{"formula": "tetragonal barium titanium germanate (Ba2TiGe2O8)", "sg": "P4bm", "xc": "HSE", "computed minimum direct energy gap [eV]": 5.67, "computed band gap in the presence of spin-orbit coupling [eV]": 5.62}